At the MACE-MPA-0 (machine-learned potential) level, Ti3W3Ge2Si (space group P-62m, No. 189) (remark: without LO-TO splitting) shows a highest Γ-point phonon frequency of 490 cm-1.
At the r2SCAN level, NaYP2O7 (space group P21) shows a modulus of elasticity in shear of 26 GPa and an E-modulus of 62 GPa.
At the PBEsol level, a (110)-cut slab of BaY2Ag3 (about 8 Å thick, orientation given in the ordered crystal's axes, with europium in place of the outermost barium) shows a density of states within about 0.2 eV of the Fermi energy of 1.028 states/eV per atom, a spin polarisation near the Fermi level of 13.21 % and a largest on-site spin moment of 6.992 μB.
According to r2SCAN, a neutral vanadium vacancy (Vac(V)) in V4P3 (space group Cmcm, No. 63) (Wyckoff position 8f (0, 0.34, 0.53), in the V-rich limit) has a formation energy E_f of 2.01 eV.
At the PBEsol level, SrZnCdF6 (space group P312, No. 149) (under biaxial strain of +2% in the (0001) plane) (remark: without LO-TO splitting) shows a highest Γ-point phonon frequency of 413 cm-1.
At the HSE06 + spin-orbit coupling level, n-type carriers in SeS2 (space group P1, No. 1) shows a Seebeck coefficient at 900 K and a carrier concentration of 1e+18 cm⁻³ of -687 μV K⁻¹, a Seebeck coefficient at 900 K and a carrier concentration of 1e+19 cm⁻³ of -489 μV K⁻¹, a Seebeck coefficient at 900 K and a carrier concentration of 1e+20 cm⁻³ of -298 μV K⁻¹ and a Seebeck coefficient at 900 K and a carrier concentration of 1e+21 cm⁻³ of -137 μV K⁻¹.
At the r2SCAN+U level, Rb2MnF5 (space group P4/mmm, No. 123) shows a dE_g/dP of 12.6 meV/GPa, a calculated band gap volume deformation potential of -0.28 eV, a calculated derivative of the smallest direct gap with respect to ln V of -0.31 eV, a fractional change in magnetic moment per fractional change in volume of 0.02 and an inverse volume compressibility of 22.2 GPa.
At the r2SCAN level, YInTeS (space group R3m, No. 160) shows a Kurtz–Perry effective second-harmonic generation coefficient dKP of 24.7 pm/V, a maximum SHG coefficient d for parallel pump and harmonic polarizations of 39.9 pm/V and a Miller δ of 0.043 pm/V.
At the LAK level, Al5N3O3 (space group Pmm2) shows a calculated bandgap of 4.44 eV.
At the r2SCAN level, MgTiO3 (space group P-1, No. 2) shows an energy above the convex hull of 134 meV/atom, a cohesive energy of 6.09 eV atom⁻¹ and a ρ_calc of 2.81 g/cm³. Experiment gives MgTiO3 (geikielite, ilmenite type, R-3) a density of 3.896 g/cm³ (299 K, X-ray diffraction).
According to Boltzmann equation in the hybrid HSE06, with Cd's mass set to 24.3, Mg2CdTe3 (space group Cc, No. 9) (temperature: 300, mass of: Cd, mass: 24.3) has a HSE06-BTE ratio of four-phonon to total scattering for heat-conducting modes at T = 300 K, with the mass of one atomic species altered of 18.4 %, a median mean free path for heat conduction at 300 K from the phonon Boltzmann equation with HSE06 and a modified mass for one element of 326.6 nm, a κ_lat(300 K) along the a axis from the BTE with HSE06 force constants and mass substitution on one element of 12.38 W/mK, a lattice thermal conductivity along the b axis at 300 K from the Boltzmann transport equation in HSE06 with the atomic mass of one element changed of 11.88 W/mK and a c-axis lattice thermal conductivity κl at T = 300 K from Boltzmann transport with the HSE06 hybrid functional and a modified mass for one element of 12.51 W/mK.
According to r2SCAN, SrMg2Sb2O8 (space group P-3, No. 147) (at the lattice parameters of SrMg2P2O8) has a mean nearest-neighbour distance of 1.868 Å and an average of the 4 shortest interatomic distances from the Sb site of 1.842 Å.
According to HSE06, Na3Pr(BO3)2 (space group P2_1/c, No. 14) (remark: 4f levels left out) has a calculated Eg^dir of 5.60 eV.
At the the relaxation of a second structure type (r2SCAN+rVV10) level, AgAt (space group F-43m, No. 216) shows a DFT bandgap shift ΔEg on going to the rocksalt phase of -0.31 eV and a relative volume change on going to the rocksalt phase of -19.8 %.
At the LDA level, HfAgGe (space group P-6m2) (remark: doubtful) shows an avg. Fermi velocity vF of 2.942 10⁵ m/s.
According to r2SCAN, Sc2Ir5GaSi2 (space group P4/mbm, No. 127) has a stiffness coefficient c11 of 335 GPa, a stiffness coefficient c12 of 165 GPa, a stiffness coefficient c13 of 152 GPa, a stiffness coefficient c33 of 386 GPa, a stiffness coefficient c44 of 98.5 GPa and a stiffness coefficient c66 of 132 GPa.
At the r2SCAN+U level, Mn3SnO8 (space group P6_3mc, No. 186) shows a barrier height for polarisation switching, upper bound of 388 meV/atom, a potential-well depth of the polar phase (upper limit) of 212 meV/atom and a total-energy difference E(nonpolar reference) − E(polar) of 212 meV/atom.
At the r2SCAN level, Sc2Nb (20-1) (space group C2/m, No. 12) (top layer Sc, then Sc and Nb) shows an electron work function of 3.35 eV.
At the HSE06 level, Na2TlSnBr6 (space group R3, No. 146) shows a calculated bandgap of 0.62 eV.
At the Boltzmann equation in r2SCAN+rVV10 level, CsNaSn2Sb2 (space group P3m1, No. 156) (temperature: 300) shows a directionally averaged lattice thermal conductivity κL at 300 K from the r2SCAN phonon BTE of 0.92 W/mK, a minimum over directions of the lattice thermal conductivity κl at 300 K from r2SCAN Boltzmann transport of 0.66 W/mK, a lattice thermal conductivity anisotropy ratio κ_max/κ_min at 300 K (BTE, r2SCAN) of 1.60, a ⟨Γ/ω⟩ (phonon BTE, r2SCAN, 300 K) of 4.03 % and a ratio of coherence conductivity κc to total lattice thermal conductivity κL at 300 K (BTE with the r2SCAN functional) of 8.89 %.
According to r2SCAN, Y2Sc6Zr (space group P-62m) has a saturation magnetic polarisation Js of 0.002 T and a spin polarisation at the Fermi level of 14 %.
According to r2SCAN+U, PaTaVO6 (space group P-31c, No. 163) has an electron eff. mass (ab plane) of 21 m0.
At the r2SCAN level, Au2O3 (space group Fdd2, No. 43) shows an E_form of -0.14 eV atom⁻¹. Measurements on it find a formation enthalpy of -12.98 kJ/mol (298 K).
At the PET-OMAD-S (machine-learned potential) level, Sc2Ti6AsP3 (space group Amm2, No. 38) shows an E_form of -1.11 eV atom⁻¹.